DFT results

crystal & symmetry & system & functional & remark & result \\
\hline
kiddcreekite (Cu$_{6}$S$_{8}$SnW) & - & Sb$_{Sn}$ defect, in the growth regime where the defect forms most readily & r²SCAN with HSE06 band edges & - & formation energy E$_{f}$ of the defect with charge +1 for a Fermi level at the top of the valence band -0.63 eV; formation energy E$_{f}$ of the defect with charge 0 for a Fermi level at the top of the valence band 0.36 eV; formation energy E$_{f}$ of the defect with charge -1 for a Fermi level at the top of the valence band 1.77 eV \\
Pb2B2O5 & P1 & holes & r²SCAN + spin-orbit coupling & The holes are so heavy that they may hop rather than move in bands, which the calculation assumes & thermoelectric power (TEP) at 300 K with doping of 1e+18 per cubic centimetre 680 μV/K; thermoelectric power (TEP) at 300 K with doping of 1e+19 per cubic centimetre 482 μV/K; thermoelectric power (TEP) at 300 K with doping of 1e+20 per cubic centimetre 286 μV/K; thermoelectric power (TEP) at 300 K with doping of 1e+21 per cubic centimetre 99 μV/K \\
O$_{6}$Pd$_{2}$PtZn & #65 & - & r2SCAN meta-GGA & - & Im ε$_{inter}$ at ħω = 3 eV 9.8; Im ε$_{inter}$ at ħω = 5 eV 4.4 \\
AgAu$_{6}$Sn$_{8}$ & #148 & As$_{Sn}$ defect (6-fold site), 1 out of 16 & WC & - & electronic density of states near the Fermi level (within about 0.4 eV) 0.396 states/eV per atom \\
InLa$_{2}$Rb$_{3}$S$_{6}$ & #12 & - & HSE06 hybrid DFT & - & calculated E$_{g}$^dir 3.03 eV; calculated E$_{g}$ (with SOC) 2.92 eV \\
Hf5Zn & P4/mmm & - & DFT (PBEsol) & - & ΔH$_{f}$ 0.0 eV/atom \\
NbPd2Pt9 & P4/mmm & - & r2SCAN meta-GGA & - & L* (CIELAB colour) 86; a* value 1; CIELAB b* 5; CIELAB chroma 5 \\
LaCoP2 & P4/nmm & - & HSE06 hybrid DFT & - & highest Co on-site moment magnitude within atom-centered spheres 0.77 Bohr magnetons \\
Ba3ZnSb2O9 & P63/mmc & - & RPBE & - & ΔH$_{f}$ -1.9 eV/atom \\
AlAs$_{4}$B$_{3}$ & #160 & under 5 GPa pressure & r2SCAN meta-GGA & - & a 3.473 Å; c 34.92 Å; volumetric mass density 4.904 g/cm³; mean nearest-neighbour (NN) spacing 2.087 Å; shortest bond length from As to its first coordination sphere 2.048 Å; distance from arsenic to the furthest atom in its first coordination sphere 2.284 Å \\
Ni$_{4}$SbSn$_{3}$ & #12 & - & SevenNet-l3i5 (machine-learned potential) & - & ΔH$_{f}$ -0.3 eV/atom \\
YCoF7 & P21/c & - & r²SCAN+U shifted to the HSE06 gap & - & long-wavelength index of refraction 1.69; high-frequency relative permittivity 2.86; refractive index at a wavelength of 589 nm 1.74; Δn(λ → ∞) 0.034; birefringence at 589 nm 0.041; V-number 20 \\
LaAuO & R-3m & - & r2SCAN meta-GGA & - & energy above hull (E$_{hull}$) 70 meV/atom; cohesive energy 5.73 eV/atom; volumetric mass density 9.16 g/cm³; formation energy per atom including spin-orbit coupling -2.321 eV/atom \\
SrIn2Se4 & Fddd & (001) surface, ending in half a plane of Se over In, In, 4 Se, In, In, 2 Se, 2 Sr, 2 Se, In, In, 4 Se, In, In, 2 Se and 2 Sr, from the bulk band edges & r²SCAN+rVV10 & - & surface IP 6.5 eV \\
antiperovskite Sr3SbN & Pm-3m & holes & r²SCAN + spin-orbit coupling & The undoped crystal's own electrons and holes change the coefficient by 10 μV/K or more up to 10¹⁸ per cm³ at 600 K and up to 10¹⁹ at 900 K, and the second set's often at heavier doping and lower temperature too. Those values, of which some even have their sign reversed, hang on the gap, and on giving electrons and holes the same relaxation time. r2SCAN usually makes a gap too narrow. HSE06 gives these bands a gap of 0.86 eV & highest power factor normalised by the relaxation time at 300 K with a Seebeck coefficient of magnitude no less than 100 microvolts per K 5.2 ×10¹⁰ W/(m K² s); highest power factor normalised by the relaxation time at 600 K with a Seebeck coefficient of magnitude no less than 100 microvolts per K 19 ×10¹⁰ W/(m K² s) \\
Bi$_{3}$Cu$_{4}$Y$_{5}$ & #164 & - & r2SCAN meta-GGA & - & net magnetic moment μ 0.0 μB/atom \\